Calculated properties

- NbFeBa2O6 (space group P63/mmc), 300 K: r2SCAN+U cubic forces at classical thermal displacements percent of harmonic 14, four phonon percent of heat carrying phonons scattering 7, tunnelling percent of conductivity 21